Compound; Symmetry; Method; Remark; Result
SrRuSn3; I4mm; r2SCAN+SOC; -; "unit cell volume 258.9 Å³; number of atoms in the cell 10"
Cu6GaSn; #187; DFT (PBEsol); -; "unit cell volume 103.8 Å³; number of atoms in the cell 8; volume per atom 12.97 Å³"
BaPbHf2O6; #6; MACE-MPA-0 (machine-learned potential); -; "unit cell volume 147.7 Å³; number of atoms in the cell 10"
nickel tungsten oxide; #2; MACE-MPA-0 (machine-learned potential); not the ground state; unit cell volume (Z = 2) 135.4 Å³